First-principles data

DFT (r2SCAN) gives a (101)-oriented orthorhombic Sr₂GdO₄ surface (space group Pbam, #55) (O termination above O) a work function of 4.22 eV. DFT (r2SCAN) gives the (110) surface of Nb4Co4Si7 (space group I4/mmm) (ending in 2 Si over Nb) a work function of 4.83 eV. DFT (r2SCAN) gives a (0001)-oriented hexagonal Hf₅NiSb₃ surface (space group P6₃/mcm, #193) (without spin polarization) a work function of 3.44 eV. PBEsol+SOC predicts that a (110)-oriented tetragonal TiAu₂Al surface (space group P4/mmm, #123) (6.5 Å thick) has a work function of 4.48 eV. DFT-PBEsol predicts that the (110) surface of NbMo2O3 (space group P4/mmm) has a work function of 3.08 eV. DFT (r2SCAN) predicts that a (010)-oriented long-period superstructure ε-Cu₃Sn surface (Sn termination above Cu, 2 Cu, 2 Cu, Cu, Sn, Sn, Cu, 2 Cu, 2 Cu and Cu) has a work function of 4.55 eV. DFT (r2SCAN) predicts that the (101) surface of L10 PdAg (space group P4/mmm) has a work function of 4.84 eV. DFT (r2SCAN) predicts that a (101)-oriented tetragonal Zr₈N₅ surface (space group P4̄m2, #115) (half a plane of Zr termination above Zr₂N) has a work function of 2.86 eV. DFT-PBEsol predicts that a (112̄3)-oriented rhombohedral HfTi₂Nb₄Mo surface (space group R3̄m, #166) has a work function of 3.93 eV. DFT (r2SCAN) predicts that a (112)-oriented orthorhombic Ti₄Mn₃Pt surface (space group Pmmm, #47) has a work function of 4.34 eV. DFT (r2SCAN) predicts that a (110)-oriented tetragonal ordered Hf₀.₂Zr₀.₈Zn surface (space group P4/mmm, #123) (4.6 Å thick) has a work function of 3.95 eV. DFT (r2SCAN) gives a (110)-oriented tetragonal Sr₃Hg₂ surface (space group P4/mbm, #127) (Hg termination above 2 Sr) a work function of 2.84 eV. DFT (r2SCAN) gives the (010) surface of BaPd (space group Cmcm) (ending in Ba over Pd) a work function of 2.05 eV. DFT (r2SCAN) gives a (310)-oriented orthorhombic Sr₂DyCu₂GaO₇ surface (space group Ima2, #46) (Cu termination above SrO₂) a work function of 4.13 eV. DFT (r2SCAN) predicts that a (110)-oriented cubic YPd₂Sb surface (space group Fm3̄m, #225) (YPd₂Sb termination above YPd₂Sb) has a work function of 3.46 eV. DFT (r2SCAN) predicts that a (101̄1)-oriented CaCu5-type lanthanum pentanickel surface (LaNi₂ termination above Ni) has a work function of 3.18 eV. In the lab, LaNi5 (phase not stated) shows a work function of 3.47 eV (1200 to 1450 K, thermionic, at maximum emission current, thermionic emission). DFT (r2SCAN) predicts that a (0001)-oriented 6H-Ba₃FeIr₂O₉ surface (half a plane of Fe termination above 3 O) has a work function of 3.41 eV. DFT (r2SCAN) gives a (011)-oriented orthorhombic TiTaSi surface (space group Fmmm, #69) a work function of 3.91 eV. r2SCAN+rVV10 gives the (01-15) surface of Y8C3O (space group R-3m) (ending in 2 Y over CO) a work function of 3.18 eV. DFT-PBEsol gives a (021)-oriented ZrSi2-type titanium digermanide surface a work function of 4.60 eV. DFT (r2SCAN) gives a (100)-oriented tetragonal Cs₂IrCl₄Br₂ surface (space group I4/mmm, #139) (11.1 Å thick) a work function of 6.25 eV. DFT-PBEsol predicts that a (110)-oriented orthorhombic Ca₂Cu₂Zn surface (space group Immm, #71) has a work function of 2.74 eV. hybrid DFT (HSE06) gives a (101)-oriented tetragonal Sc₂O surface (space group I4₁/amd, #141) (11.9 Å thick) a work function of 3.12 eV. DFT (r2SCAN) predicts that a (010)-oriented triclinic Er₄Pt₉Al₂₄ surface (space group P1̄, #2) (Al termination above PtAl₂) has a work function of 4.30 eV.